Computed values

1. MgO10Pa4 [I4/m]: DFT (r2SCAN) computed band gap in the semiconducting spin channel 3.94 eV
2. Fr2Rb3F6 [C2/m]: DFT (r2SCAN) computed band gap in the semiconducting spin channel 6.43 eV
3. TlMn4O8 [C2/m]: r2SCAN+U computed band gap in the semiconducting spin channel 2.98 eV